Calculated properties

Within r2SCAN+U, delafossite CuSmO<sub>2</sub> (temperature: 300) is found to have a lattice thermal conductivity along the most conductive direction at room temperature (BTE, r2SCAN+U) of 14.42 W/(m·K), an average lattice thermal conductivity of the isotopically pure crystal at room temperature (BTE, r2SCAN+U) of 14.42 W/(m·K), a r2SCAN+U BTE 4ph share of heat-carrying phonon scattering at room temperature of 20.6 %, a MFP above which phonons contribute half of κ<sub>L</sub> at room temperature from the Boltzmann transport equation with r²SCAN+U of 135.8 nm, a lattice thermal conductivity along the a axis at room temperature from the Boltzmann transport equation with r2SCAN+U of 13.53 W/(m·K) and a b-axis κ<sub>L</sub> at room temperature from the phonon BTE with r2SCAN+U of 13.53 W/(m·K). CaCu2O4 (I41/a) (temperature: 300, grain: 50) was studied in r2SCAN+U, where its lattice thermal conductivity along the most conductive direction at room temperature (BTE, r2SCAN+U) equals 19.91 W/(m·K), its average lattice thermal conductivity of the isotopically pure crystal at room temperature (BTE, r2SCAN+U) equals 16.81 W/(m·K), its r2SCAN+U BTE 4ph share of heat-carrying phonon scattering at room temperature equals 3.5 %, its MFP above which phonons contribute half of κ<sub>L</sub> at room temperature from the Boltzmann transport equation with r²SCAN+U equals 58.7 nm, its lattice thermal conductivity along the a axis at room temperature from the Boltzmann transport equation with r2SCAN+U equals 14.96 W/(m·K) and its b-axis κ<sub>L</sub> at room temperature from the phonon BTE with r2SCAN+U equals 14.96 W/(m·K). WCrO<sub>4</sub> (#65) (temperature: 300) was studied in r2SCAN+U (remark: without scattering by spins), where its lattice thermal conductivity along the most conductive direction at room temperature (BTE, r2SCAN+U) equals 62.70 W/(m·K), its average lattice thermal conductivity of the isotopically pure crystal at room temperature (BTE, r2SCAN+U) equals 41.91 W/(m·K), its lattice thermal conductivity along the a axis at room temperature from the Boltzmann transport equation with r2SCAN+U equals 31.35 W/(m·K), its b-axis κ<sub>L</sub> at room temperature from the phonon BTE with r2SCAN+U equals 29.93 W/(m·K) and its phonon thermal conductivity in the c direction at room temperature from the BTE with r2SCAN+U force constants equals 62.70 W/(m·K).